monoclinic HoP3O9 (Cc) by r2SCAN meta-GGA → heat of formation -2.73 eV/atom
tetragonal Ba3GeO4 (P4/mmm) by DFT (PBEsol) → heat of formation -2.11 eV/atom
rhombohedral PaY3K4Te8 (R-3m) by r2SCAN+rVV10 → heat of formation -1.52 eV/atom
monoclinic ordered Mg0.5Cd0.5Se (Cm) by WC → heat of formation -0.92 eV/atom
trigonal PdPtSrO6 (P312) by SevenNet-0 (machine-learned potential) → heat of formation -1.03 eV/atom
tetragonal InZn3Sr2Ge4 (P-4m2) by r2SCAN meta-GGA → heat of formation -0.38 eV/atom
tetragonal Au3CuSr2Ge4 (P-4m2) by r2SCAN meta-GGA → heat of formation -0.47 eV/atom
rhombohedral RhMg2Sr (R3m) by DFT (PBEsol) → heat of formation -0.19 eV/atom